Simulation summary

Within r2SCAN, Nb2PdC (#166) is found to have a lowest optical phonon frequency at Γ (imaginary shown as negative) of 78.39 cm-1.
Within rev-vdW-DF2, bcc selenium hexafluoride is found to have a lowest optical phonon frequency at Γ (imaginary shown as negative) of -41.98 cm-1.
Within HSE06, W3Hg (#223) (on the lattice of Ta3Hg) is found to have a lowest optical phonon frequency at Γ (imaginary shown as negative) of 14.64 cm-1.
PN2F5 (#1) was studied in vdW-DF2, where its lowest optical phonon frequency at Γ (imaginary shown as negative) equals 47.55 cm-1.
Sc5Hf3C8 (#166) was studied in SevenNet-l3i5 (machine-learned potential), where its lowest optical phonon frequency at Γ (imaginary shown as negative) equals 128.1 cm-1.
Within PBEsol, YCu3P (P4mm) is found to have a lowest optical phonon frequency at Γ (imaginary shown as negative) of 119.2 cm-1, a phonon-limited in-plane resistivity ρab at 300 K of 15.01 μΩ cm, a 300 K lattice-scattering resistivity along c of 13.70 μΩ cm, a dimensionless electron–phonon coupling λel-ph of 0.230 and a mean free path le of conduction electrons at 300 K of 10.85 nm.
strontium peroxide (#63) (+0.75% uniaxial strain along [001]) was studied in r2SCAN+D3(BJ), where its lowest optical phonon frequency at Γ (imaginary shown as negative) equals 83.74 cm-1, its direction-averaged optical dielectric constant equals 2.682 and its orientationally averaged refractive index in the long-wavelength limit equals 1.638.
Pd2B (#58) was studied in HSE06, where its lowest optical phonon frequency at Γ (imaginary shown as negative) equals 99.01 cm-1.